DFT results

r2SCAN predicts that cubic InNbNi2 [Fm-3m] has a C11 of 225 GPa, a C12 of 162 GPa and a C44 of 87.0 GPa.

r2SCAN gives the monoclinic IrPtSr2O6(100) surface [C2/m] (Sr-terminated, with O beneath) an azimuthally averaged tensile surface stress of -0.2 N/m.

r2SCAN+U gives monoclinic V6CdCu9Rb2O26 [Pm] (remark: the magnetic order is undecided) a highest magnetic moment on any atom of 0.73 Bohr magnetons, a saturation magnetization of 0.02 T and a min(E_non-FM) − EFM of -8 meV per magnetic atom.

r2SCAN+rVV10 predicts that triclinic C36H34CoN2O6 [P-1] has a C24 of -0.6 GPa, a C25 of 0.1 GPa, a C26 of 2.9 GPa, a C34 of 12.5 GPa, a C35 of 10.5 GPa and a C36 of 6.5 GPa.

G0W0 from r2SCAN, with spin-orbit coupling where it matters, averaged at 300 K, over all directions predicts that monoclinic ordered AgGaSe0.5S1.5 [C2] has a direction-averaged hole mass from G0W0 of 0.787 m_e.

HSE06 predicts that nickel at the gallium position in tetragonal ordered In0.25Ga0.5Al0.25Sb [P-42m] (1 in 8) (remark: doubtful: it includes the strain energy of another functional's geometry) has a substitution energy of 1.77 eV.

HSE06 predicts that tetragonal CoFe2Ge [P4/mmm] has a lowest zone-center optical phonon frequency (negative if imaginary) of 172.8 1/cm.

LAK gives monoclinic CdSbP [C2] (+0.5% uniaxial strain along [100]) a calculated Eg^dir of 1.347 eV.

r2SCAN gives RhInSn2 [Cmcm] a Vzz(Rh) of 1.01 ×10²¹ V/m², an asymmetry parameter η of the Rh EFG tensor of 0.77, a Vzz(In) of 17.8 ×10²¹ V/m², an asymmetry parameter η of the In EFG tensor of 0.78, an In quadrupolar coupling magnitude of 332 MHz and a highest zero-field quadrupole resonance frequency of the In nuclei of 52.4 MHz.

LDA predicts that monoclinic WVO5 [C2/c] (remark: doubtful: it includes the strain energy of another functional's geometry) has an enthalpy of formation of -2.58 eV per atom.

r2SCAN predicts that orthorhombic GaNi2La2 [Cmmm] has a Drude plasma frequency of 3.94 eV, a √⟨v_F²⟩ of 4.60 ×10⁵ m/s, a product of resistivity and mean free path of 15.3 ×10⁻¹⁶ Ω m², a smallest intraband plasma frequency of 2.73 eV, an ωp,max of 4.68 eV and a ρλ product along the best axis of 11.2 ×10⁻¹⁶ Ω m².

r2SCAN predicts that orthorhombic ordered Ba0.5Sr0.5Pb2O3 [Amm2] has a CBM effective mass of 0.38 m_e.

r2SCAN gives monoclinic YBa2F7 [P21/c] (remark: without LO-TO splitting) a maximum zone-center phonon frequency (no LO-TO splitting) of 441 1/cm.

HSE06 gives Ru on La's site in amorphous La2O3 (remark: this method failed its lab check; a learned potential made the glass) a site-to-site standard deviation of the ε(+3/+2) transition level relative to the valence band maximum of 0.32 eV, a site-to-site standard deviation of the ε(+2/+1) transition level relative to the valence band maximum of 0.15 eV, a site-to-site standard deviation of the ε(+1/0) transition level relative to the valence band maximum of 0.13 eV and a site-to-site standard deviation of the ε(0/-1) transition level relative to the valence band maximum of 0.16 eV.

r2SCAN gives tetragonal Ru4WV5 [P4/mmm] a closest V–Ru contact distance of 2.59 Å and a closest V–W contact distance of 2.61 Å.

HSE06 gives rhombohedral PdSrBr6 [R-3] a cell volume per atom of 31.2 Å³/atom.

r2SCAN predicts that the complex formed by niobium at the tungsten position and a vacancy on the selenium sublattice in 2H-WSe2 has an association energy (Nb_W^-1 + V_Se^0 ⇌ (Nb_W–V_Se)^-1, energy released on pairing) of 0.07 eV.

r2SCAN gives the (010) surface of Ag2Zr(SeO3)2F2 [Cmce] (ending in AgO over Se, from the bulk band edges) a surface EA of 2.57 eV.

r2SCAN+SOC predicts that tetragonal CoNiMo2 [P4/mmm] (on the lattice of Mo2RhCo) has an electronic density of states near the Fermi level (within about 0.2 eV) of 0.813 states/eV per atom, a maximum local spin moment of 1.466 Bohr magnetons and a magnitude of the largest atomic orbital magnetic moment of 0.057 Bohr magnetons.

r2SCAN+rVV10 predicts that Mg (0001)/Pt (111) has an ideal work of separation of 3.87 J/m^2, a shortest interatomic distance across the interface of 2.47 Å and a work function of the film minus that of the substrate of -1.97 eV.

r2SCAN gives cubic AlZnAgMg [F-43m] an imaginary dielectric function ε2 (interband only) at 0.5 eV of 44, an imaginary dielectric function ε2 (interband only) at 0.75 eV of 43, an imaginary dielectric function ε2 (interband only) at 1 eV of 49, an imaginary dielectric function ε2 (interband only) at 1.25 eV of 54, an imaginary dielectric function ε2 (interband only) at 1.5 eV of 60 and an imaginary dielectric function ε2 (interband only) at 2 eV of 25.

r2SCAN + spin-orbit coupling predicts that monoclinic PdNa2F4 [P21/c] has an undoped Seebeck coefficient along the best-conducting direction at 900 K of 1023 μV/K and a thermopower S at 900 K (undoped, direction of second-highest electrical conductivity) of -992 μV/K.

r2SCAN predicts that cubic Bi5La3O12 [I-43m] has an ε∞ of 4.70, an ε_ionic of 14.2, a refractive index of 2.17, a birefringence Δn of 0.000, a below-bandgap Fresnel reflectance of 0.136 and an αel of 48.3 Å³ per formula unit.

r2SCAN+U predicts that Co2ThPaO8 [I-4m2] has a basal-plane hole effective mass of 4.2 m_e and an effective hole mass along the crystallographic c axis of 7.1 m_e.